First-principles data

Compound  Method  Interfacial energy [J m-2]
TiSi deposited on Si(001)  r2SCAN  1.55
PdGa on F-terminated diamond(110)  r2SCAN  -3.39
Ir₂P deposited on 4H-SiC(0001̄)  r2SCAN  1.19
Pt deposited on CdS(0001̄)  r2SCAN  0.86
C₄₉-TiSi₂ deposited on 6H-SiC(0001)  r2SCAN  1.53
YCo₂ deposited on ZnO(0001)  r2SCAN  -4.55
TiSi₂ deposited on AlN(101̄0)  r2SCAN  1.89
TiSi on Si(001), with segregated F  r2SCAN  0.80
TaB₂ deposited on β-Ga₂O₃(2̄01)  r2SCAN  0.64
Zr deposited on N-terminated diamond(111)  r2SCAN  0.78
Zr₃Si₂ deposited on Si(001), with W segregated at the interface  r2SCAN  0.75
HfSi deposited on Si(001), with Se segregated at the interface  r2SCAN  1.45